AuZn3 in Pmmn was studied in r²SCAN, where its computed band gap in the presence of spin-orbit coupling equals 0.00 eV. In experiments on AuZn3 (primitive cubic, Pm-3n), the band gap is 0 eV (a metal, no gap).
tetragonal CaAu$_2$AlSi in I$\bar{4}$m2 was studied in r²SCAN, where its computed band gap in the presence of spin-orbit coupling equals 0.00 eV.
rhombohedral PdV$_4$Te$_8$ in R$\bar{3}$m was studied in r2SCAN+rVV10, where its computed band gap in the presence of spin-orbit coupling equals 0.00 eV.
hexagonal Hf$_3$Ni$_2$CuZn$_3$ in P$\bar{6}$2m was studied in r²SCAN, where its computed band gap in the presence of spin-orbit coupling equals 0.00 eV.